Computed values

CsNa₂MoF₆ (space group P2₁/c) was studied in r2SCAN+U, where its effective density of states for holes at T = 300 K equals 1.4e+21 cm⁻³ and its VB1–VB2 splitting in the spin channel of the VBM equals 0.00 eV.
Within r2SCAN+rVV10, Hg₃PuO₂F₆ (space group Cmmm) is found to have an effective density of states for holes at T = 300 K of 1.7e+20 cm⁻³, a VB1–VB2 splitting in the spin channel of the VBM of 0.03 eV and an absolute energy difference between the majority- and minority-spin VBMs of 0.00 eV.
VP₂H₈Br₆ (space group I4/m) was studied in r2SCAN+rVV10, where its effective density of states for holes at T = 300 K equals 1.8e+20 cm⁻³, its VB1–VB2 splitting in the spin channel of the VBM equals 0.25 eV and its absolute energy difference between the majority- and minority-spin VBMs equals 0.30 eV.
Within r2SCAN, Cs3Tl2PuO6 (space group C2/m) is found to have an effective density of states for holes at T = 300 K of 2.2e+20 cm⁻³, a VB1–VB2 splitting in the spin channel of the VBM of 0.03 eV and an absolute energy difference between the majority- and minority-spin VBMs of 0.02 eV.
Within r2SCAN, Li₃Cr₂TiSe₆ (space group C2/m) is found to have an effective density of states for holes at T = 300 K of 3.6e+20 cm⁻³, a VB1–VB2 splitting in the spin channel of the VBM of 0.64 eV and an absolute energy difference between the majority- and minority-spin VBMs of 0.74 eV.
CrTa2O6 (space group P-1) was studied in r2SCAN+U, where its effective density of states for holes at T = 300 K equals 2.9e+20 cm⁻³, its VB1–VB2 splitting in the spin channel of the VBM equals 0.09 eV and its absolute energy difference between the majority- and minority-spin VBMs equals 0.02 eV.
Within r2SCAN+rVV10, Sr₂UNpS₆ (space group P2₁/c) is found to have an effective density of states for holes at T = 300 K of 9.6e+20 cm⁻³, a VB1–VB2 splitting in the spin channel of the VBM of 0.00 eV and an absolute energy difference between the majority- and minority-spin VBMs of 1.47 eV.